Calculated properties

Task: estimate the r²SCAN+U result for Cs2VF6 (Cmcm).
Answer: Weiss constant θ 0.24 K

Task: estimate the r2SCAN meta-GGA result for HfCrAl (Imma) (remark: With all its spins parallel, the crystal lies 251 meV per spin above this order in r2SCAN, which is far more than in the model. So its spins don't follow the model, and none of these values can be relied on).
Answer: Weiss constant θ 2190 K

Q: What does r²SCAN+U give for BaFe2(P2O7)2 (C2/c, #15)?
A: The Weiss constant θ is -42 K.

Task: estimate the r2SCAN meta-GGA result for β-V2O(PO4) (I41/amd, #141).
Answer: Weiss constant θ 331 K

Q: What does r2SCAN meta-GGA give for FeAl3 (iron trialuminide) (Cmcm, #63) (remark: The state that began with all its spins parallel has lost its moments, and lies 17 meV per spin above this order in r2SCAN, which is far less than parallel spins do in the model. So its spins don't follow the model, and none of these values can be relied on)?
A: The Weiss constant θ is -397 K, the energy span of the magnon dispersion is 380 meV and the magnon velocity (minimum) is 65 km s⁻¹.

Q: What does r²SCAN+U give for Sr3Ti2VO8 (P-3m1, #164)?
A: The Weiss constant θ is -44 K.

Task: estimate the r²SCAN+rVV10 result for LiMnP2S6 (C2/c, #15).
Answer: Weiss constant θ -13 K

Task: estimate the r²SCAN+rVV10 result for NaGdSe2 (R-3m, #166).
Answer: Weiss constant θ -10 K

Task: estimate the r²SCAN+U result for Li2MoOF5 (Cm, #8).
Answer: Weiss constant θ 1.9 K

Task: estimate the r2SCAN meta-GGA result for CsAgTcF6 (P-31c, #163).
Answer: Weiss constant θ -3.0 K

Q: What does r2SCAN meta-GGA give for NaMnBi (P4/nmm, #129)?
A: The Weiss constant θ is -1600 K and the magnon velocity (minimum) is 8.9 km s⁻¹.

Q: What does r2SCAN meta-GGA give for SrMnGe (P4/nmm, #129)?
A: The Weiss constant θ is -1420 K.